DFT-r2SCAN run on FeCaSrRaS6 (space group F-43m), ferromagnetic (001) planes stacked antiferromagnetically finished: magnetic moment = 0.00 μB per atom
DFT-HSE06 run on ZnCoZr (space group Cmcm) finished: lowest optical phonon at the zone centre (negative if imaginary) = 128.5 cm⁻¹
DFT-r2SCAN run on AgIn electrode on Al2O3 (remark: a learned potential made the glass; this method failed a lab check: effective work function on HfO₂) finished: effective work function = 3.92 eV
r²SCAN+rVV10 run on CdS (space group P63/mmc) finished: density = 5.94 g/cm³, cohesive energy = 2.86 eV/atom; vs measured: CdS (P63mc): cohesive energy 538 kJ/mol, or 2.79 eV per atom (heats of formation); CdS (wurtzite, zincblende): density 4.82 g/cm³ (300 K)
DFT-r2SCAN run on ZnNiBa2N (space group P4/mmm) finished: resistivity times mean free path along worst axis = 34.0 ×10⁻¹⁶ Ω m²
a dielectric-dependent hybrid + SOC run on Ba0.5Pb0.5Hf0.75Ti0.25O3/KTaO3 interface, pseudomorphic on Ba0.5Pb0.5Hf0.75Ti0.25O3(001) finished: hole barrier from the first layer into the second = 0.383 eV, theoretical first layer's gap = 3.719 eV, theoretical second layer's gap = 3.545 eV
DFT-PBEsol run on SnLi2O3 (space group Cmc21) finished: lowest optical phonon at the zone centre (negative if imaginary) = 97.39 cm⁻¹, mean electronic relative permittivity = 3.609, long-wavelength refractive index (mean over directions) = 1.900
DFT-HSE06 run on CaGe2F6 (space group C2/c) finished: theoretical least direct gap = 5.59 eV, theoretical band gap with spin-orbit coupling = 5.41 eV
HISS run on GaNb2Sb3 (space group P-4m2) finished: volume = 19.9 Å³ per atom
DFT-r2SCAN run on Ti2Mn2RhIrAl2 (space group P-4m2) finished: field gradient Vzz (Ti) = -0.99 ×10²¹ V/m², quadrupole coupling size (Ti) = 5.94 MHz, highest NQR line (Ti) = 1.26 MHz, field gradient Vzz (Rh) = -1.30 ×10²¹ V/m², field gradient's asymmetry (Rh) = 0.55
DFT-r2SCAN run on Ga2AuMg6 (space group P-62m) finished: resistivity times mean free path along worst axis = 17.4 ×10⁻¹⁶ Ω m²
DFT-r2SCAN run on MnY2O2Se2 (space group C2/m) finished: hole mass (along c) = 0.96 m_e, hole mass (along b) = 1.2 m_e, hole mass (normal to the bc plane) = 9.9 m_e
DFT-HSE06 run on Sr4RhTaO8 (space group Cmmm), interstitial O (remark: further charges may be stable) finished: transition level above valence band (0/-2) = 1.71 eV, transition level below conduction band (0/-2) = 1.79 eV
r²SCAN+rVV10 with HSE06 band edges run on Fm-3m SrO(100) on I41/a SrMoO4(001) finished: valence offset (film less substrate) = 1.68 eV, conduction offset (film less substrate) = 1.27 eV
DFT-r2SCAN run on NaAgCu2F8 (space group I-4) finished: energy above hull = 104 meV/atom, cohesive energy = 3.34 eV/atom, density = 4.59 g/cm³
DFT-r2SCAN run on YAlO2S (space group P4mm) finished: hole mass (in the ab plane) = 0.87 m_e, hole mass (along c) = 35 m_e